Calculated properties

With r2SCAN, we obtain for ordered Ag₂Si₀.₅Ge₀.₅S₃ [#8] an average distance from the S site to its 4 nearest neighbors of 2.439 Å.